First-principles data

crystal  space group  functional  result
monoclinic PbSiO4  No. 13  r2SCAN+rVV10  unit cell volume (12 atoms) 124.5 Å³; volume per atom 10.38 Å³
monoclinic Ta12AlBi3O36  No. 8  HSEsol  volume of the unit cell 1347 Å³; number of atoms in the cell 104; volume per atom 12.95 Å³
tetragonal Ag2Pt4Mg2B  No. 139  GGA-PBEsol  volume of the conventional unit cell 270.0 Å³; number of atoms in the cell 18
β-tin  -  GGA-PBE  volume of the unit cell 112.6 Å³; number of atoms in the cell 4
rhombohedral Al5InN6  No. 146  GGA-PBEsol  cell volume (hexagonal axes) 403.1 Å³; number of formula units Z 3
orthorhombic In2CoY  No. 63  HSE  unit cell volume 325.8 Å³; number of formula units Z 4
cubic PbCo2Nb  No. 225  LDA  volume of the conventional unit cell 227.6 Å³; number of formula units Z 4; volume per atom 14.23 Å³
hexagonal MnCo  No. 187  GGA-PBEsol  volume of the unit cell 20.22 Å³; number of atoms in the cell 2
orthorhombic ordered W0.75Mo0.25S1.5Se0.5  No. 44  rev-vdW-DF2  unit cell volume 453.0 Å³; number of atoms in the cell 24
monoclinic NpAuTlTe3  No. 11  r2SCAN+rVV10  cell volume V (12 atoms) 389.5 Å³
hexagonal AlAuHf  No. 194  GGA-PBEsol  unit cell volume (6 atoms) 105.5 Å³; volume per atom 17.58 Å³
InVO4  Cmcm  PET-OMAD-S (machine-learned potential)  cell volume V (24 atoms) 326.8 Å³; volume per atom 13.62 Å³
orthorhombic Ga2CuTi3  No. 65  r²SCAN  conventional cell volume (12 atoms) 182.4 Å³
KNa2P  Fm-3m  LDA  volume of the conventional unit cell (Z = 4) 346.1 Å³; volume per atom 21.63 Å³
tetragonal CuPd3  No. 139  HSE  unit cell volume 114.4 Å³; number of atoms in the cell 8
orthorhombic AlZnON  No. 29  r2SCAN+rVV10  conventional cell volume 175.0 Å³; number of formula units Z 4